DFT results

| Crystal | Space group | Method | Result |
|---|---|---|---|
| Ti5Co | P4/mmm | AM05 | volume of the unit cell 91.40 Å³; number of atoms in the cell 6 |
| Pt3CuAl4 | Pmmm | r²SCAN | conventional cell volume 112.3 Å³; number of atoms in the cell 8 |